Computed values

r²SCAN gives ZrGe in Fm-3m a permittivity at 633 nm (ε1) of 1.5 and a permittivity at 633 nm (ε2) of 21. MACE-MPA-0 (machine-learned potential) predicts that rhombohedral Br₆Li₂RbSb(11-20) surface in R-3, rhombohedral (10.3 Å thick film) has a surface energy of 0.11 J/m2. r2SCAN+U+rVV10 gives trigonal AgBr₈Cu₂K₃ in P-3m1, trigonal an electrons per atom (filled shells, K 3p) of 6.0, a band centre from the Fermi level (filled shells, K 3p) of -13.01 eV, an electrons per atom (filled shells, Ag 4d) of 9.7, a band centre from the Fermi level (filled shells, Ag 4d) of -3.74 eV, an electrons per atom (filled shells, Cu 3d) of 9.7 and a band centre from the Fermi level (filled shells, Cu 3d) of -2.56 eV. r2SCAN+U shifted to the HSE06 gap gives monoclinic CrCsF₆Ti in C2, monoclinic a refractive index at 589 nm (at 9° from a) of 1.53, a refractive index at 589 nm (along b) of 1.58 and a refractive index at 589 nm (nearly perpendicular to the ab plane) of 1.59. r²SCAN gives cubic Cu₄RhSc in F-43m, cubic a permittivity at 633 nm (ε1) of 3.9 and a permittivity at 633 nm (ε2) of 19. r2SCAN with spin–orbit coupling gives MgS in F-43m a valence split off energy of 0.082 eV, a valence spin splitting of 0.00 meV and a conduction spin splitting of 0.00 meV. HSE06 with spin–orbit coupling predicts that holes in Ca4P2Te in I-42d has a Seebeck coefficient at 900 K (doping 1e+18 per cm³) of 616 μV/K, a Seebeck coefficient at 900 K (doping 1e+19 per cm³) of 419 μV/K, a Seebeck coefficient at 900 K (doping 1e+20 per cm³) of 232 μV/K and a Seebeck coefficient at 900 K (doping 1e+21 per cm³) of 93 μV/K. r2SCAN+U and HSE06 gives orthorhombic F₆Li₃V in Pna2₁, orthorhombic a strongest infrared line of 489 cm-1, a strongest infrared line's intensity of 336 km/mol, a total infrared intensity of 3331 km/mol and a highest polar longitudinal frequency of 674 cm-1. PET-OMat-S (machine-learned potential) gives orthorhombic OsTi₃ in Immm, orthorhombic a lowest optical phonon at the zone centre (negative if imaginary) of 144.3 cm⁻¹. r²SCAN gives monoclinic As₃C₃Mo₂Ti₄ in C2/c, monoclinic a mean Bader charge (Ti) of 1.59 e, a mean Bader charge (Mo) of 1.11 e, a mean Bader charge (C) of -1.80 e and a mean Bader charge (As) of -1.06 e. PBEsol predicts that NbRuNiAl in F-43m has a lowest optical phonon at the zone centre (negative if imaginary) of 138.7 cm⁻¹. r²SCAN gives trigonal IrRh₂Sc₃ in P-3m1, trigonal a states at the Fermi level per eV per atom of its element (Sc 3d) of 0.17, a states at the Fermi level per eV per atom of its element (Rh 4d) of 0.33 and a states at the Fermi level per eV per atom of its element (Ir 5d) of 0.17. r²SCAN gives tetragonal Cu₈Ni in I4/mmm, tetragonal a density of 9.264 g/cm³, a mean distance to the nearest neighbour of 2.505 Å, a lattice constant a of 7.553 Å, a lattice constant c of 3.564 Å and a mean distance from the Cu site to its 12 nearest neighbours of 2.519 Å. HSE06 gives rhombohedral Cr₂GaO₆V in R3, rhombohedral (remark: not the ground state) a net moment of 0.80 μB/atom. r²SCAN predicts that orthorhombic FKNb₂O₆Sr in Immm, orthorhombic (T = 300 K) has a frequency below which heat is carried in 100 nm grains (50%) of 108 cm-1 and a frequency below which heat is carried in 100 nm grains (90%) of 346 cm-1. BLYP gives calcite-type BO₃V a spin moment of V of 1.61 μB. r²SCAN gives NaBaP3O9 in P212121 a shear modulus of 24.2 GPa, a Young's modulus of 60.2 GPa, a Poisson ratio of 0.24, a density of 3.35 g/cm³, a hydrostatic bulk modulus of 38.0 GPa and a universal anisotropy index of 0.40. PBEsol+DMFT predicts that hexagonal MoSe₂ in P-6m2, hexagonal has a largest lasting moment of a d shell in the paramagnet of 0.064 μB and a largest instantaneous moment of a d shell of 1.749 μB. r2SCAN+rVV10 predicts that CsYSeS in P-3m1 has an energy above hull of 4 meV/atom, a cohesive energy of 4.83 eV/atom and a density of 4.58 g/cm³. r2SCAN+U gives rhombohedral CrFe₃O₂₄P₆Sn₂ in R3, rhombohedral a net moment of 0.06 μB/atom. r²SCAN predicts that tetragonal La₂PdPt₃Sn₄ in P-4m2, tetragonal has a resistivity times mean free path along worst axis of 33.6 ×10⁻¹⁶ Ω m². r²SCAN gives orthorhombic B₃BeTi₂ in Imma, orthorhombic a net moment of 0.00 μB/atom. r²SCAN predicts that orthorhombic GeIr(101) surface in Pnma, orthorhombic (Ge-terminated, with Ir₂Ge beneath) has a tensile surface stress averaged over directions of 2.9 N/m. r²SCAN gives monoclinic Co₂Ni₃Ti₄ in C2/m, monoclinic a magnetisation of 0.014 T and a spin polarisation at Fermi level of 38 %. PBEsol predicts that hexagonal CaGaNi₂ in P6₃/mmc, hexagonal has a bulk modulus of 72 GPa. DSH predicts that tetragonal HfO₈Si₂Zr in I-4m2, tetragonal has a computed band gap of 8.17 eV. r²SCAN gives LiPdGaF6 in P-31c a Neel temperature of 25 K, a mean field temperature of 33 K, a Curie Weiss temperature of -33 K, a magnon bandwidth of 8.5 meV, a fastest magnon speed of 5.9 km/s and a slowest magnon speed of 4.6 km/s. r2SCAN+rVV10 predicts that β-MoTe₂ (T = 300 K) has a median free path (heat carriers) of 58 nm, a median speed (heat carriers) of 2.2 km/s and a median lifetime (heat carriers) of 23 ps. DD-RSH-CAM gives F on the S site (F_S) in monoclinic CdCu₂S₃SeSi in Cm, monoclinic (Wyck. 4b, frac. coords. 0.36 0.28 0.23) a transition level above valence band (+1/0) of 2.30 eV, a transition level below conduction band (+1/0) of 0.36 eV, a transition level above valence band (0/-1) of 2.50 eV and a transition level below conduction band (0/-1) of 0.16 eV. r2SCAN with the gap of HSE06, with independent particles gives PbO in R3 a film's extinction coefficient k at 248 nm of 1.34 and a film's refractive index n at 248 nm of 2.64. r2SCAN+U predicts that orthorhombic FrFePO₄·6H₂O in Imm2, orthorhombic has an energy above hull of 0.0 meV/atom, a density of 3.13 g/cm³ and a formation energy with spin-orbit coupling of -1.441 eV/atom. r²SCAN gives Mg3WO6 in Pa-3 a mean electron mass of 10.00 m_e.